First-principles data

## TiTaIrPtSi₂ (Pmm2), temperature: 300, mass of: Si, mass: 72.6
Boltzmann equation in PET-MAD, on a structure that the potential relaxed and DFT didn't, with Si's mass set to 72.6 results
κC/(κP + κC) at T = 300 K (MLIP-based phonon BTE, mass substitution on one element): 0.23 %
4ph share of the total scattering rate of heat-carrying phonons at 300 K (phonon BTE with an ML potential, mass substitution on one element): 2.5 %
mean free path Λ50 at which the normalized cumulative κ_lat reaches 0.5 (BTE with an ML potential, one element's mass modified, T = 300 K): 114.8 nm
κ_lat(300 K) along the a axis from the BTE with MLIP force constants and mass substitution on one element: 23.90 W/mK
lattice thermal conductivity along the b axis at 300 K from the Boltzmann transport equation using a machine-learning potential with the atomic mass of one element changed: 24.18 W/mK
κ_lat,c (300 K, BTE, ML potential, mass substitution on one element): 20.75 W/mK